| crystal | symmetry | method | electronic mean free path ℓ at room temperature from r²SCAN, with any spin–orbit coupling correction included [nm] | r2SCAN electron-phonon resistivity at room temperature, SOC-corrected where applicable [μΩ·cm] |
|---|---|---|---|---|
| As1 Ho5 S5 | C2/m, no. 12 | phonons alone in r²SCAN, at 300 K | 10.0 | 24.47 |